Computed values

Calculations on Co5Cu in P-62m with mBEEF (remark: another spin order may be lower) yield a total spin moment of 8.74 μB per formula unit.
Calculations on CrV2S6 in P-31m with hybrid DFT (HSE06) (remark: another spin order may be lower) yield a total spin moment per formula unit of 4.02 μB.